Simulation summary

Task: estimate the PBE+U result for monoclinic Cr<sub>2</sub>MnAl<sub>3</sub>O<sub>9</sub> (space group No. 4).
Answer: unit cell volume 318.9 Å³ and number of atoms in the cell 30

Q: What does DFT (PBEsol) give for monoclinic Fe<sub>2</sub>CoPtB<sub>4</sub> (space group No. 6)?
A: The volume of the conventional unit cell (8 atoms) is 66.88 Å³.

Task: estimate the r2SCAN+U result for monoclinic K<sub>5</sub>PuO<sub>5</sub> (space group No. 15).
Answer: volume of the conventional unit cell (Z = 4) 871.6 Å³ and volume per atom 19.81 Å³

Task: estimate the DFT (PBE) result for orthorhombic Ag<sub>5</sub>CuSn<sub>2</sub> (space group No. 25).
Answer: volume of the conventional unit cell 148.9 Å³, number of atoms in the cell 8 and volume per atom 18.61 Å³

Q: What does rVV10 give for cinnabar (HgS) (space group P3221)?
A: The cell volume (6 atoms) is 150.4 Å³.

Q: What does DFT (PBE) give for rock-salt HfC (space group Fm-3m)?
A: The unit cell volume is 100.7 Å³, the number of formula units Z is 4 and the volume per atom is 12.59 Å³.

Q: What does MACE-MPA-0 (machine-learned potential) give for CsErO2 (space group R-3m)?
A: The unit cell volume (hexagonal axes, Z = 3) is 221.9 Å³.

Q: What does r2SCAN+rVV10 give for K2Mo2O7 (space group P-1)?
A: The cell volume (Z = 2) is 339.9 Å³.

Task: estimate the HSE06 hybrid DFT result for tetragonal Mg<sub>3</sub>WN<sub>4</sub> (space group No. 139).
Answer: unit-cell volume 157.3 Å³, number of atoms in the cell 16 and volume per atom 9.830 Å³

Task: estimate the r2SCAN+rVV10 result for tetragonal Ba<sub>4</sub>In<sub>2</sub>O<sub>6</sub>(O<sub>2</sub>) (space group No. 123).
Answer: cell volume (Z = 1) 242.8 Å³

Task: estimate the HSE06 hybrid DFT result for SiB2O5 (space group P21).
Answer: cell volume V 306.6 Å³ and number of formula units Z 4

Q: What does PET-OMat-S (machine-learned potential) give for trigonal Cd<sub>3</sub>SeTe<sub>2</sub> (space group No. 164)?
A: The unit cell volume is 162.6 Å³ and the number of atoms in the cell is 6.

Task: estimate the r2SCAN meta-GGA result for rhombohedral LiTbMgHg<sub>4</sub> (space group No. 160).
Answer: cell volume V (hexagonal axes, Z = 3) 460.7 Å³ and volume per atom 21.94 Å³

Q: What does r2SCAN meta-GGA give for WMo2Te2O15 (space group R3c)?
A: The cell volume (hexagonal axes) is 1468 Å³ and the number of formula units Z is 6.

Q: What does HSE06 hybrid DFT give for MgHfO3 (space group R-3)?
A: The unit cell volume (hexagonal axes, 30 atoms) is 341.1 Å³ and the volume per atom is 11.37 Å³.

Q: What does DFT (PBEsol) give for orthorhombic Y<sub>2</sub>AgSi (space group No. 38)?
A: The unit cell volume is 183.5 Å³ and the number of formula units Z is 2.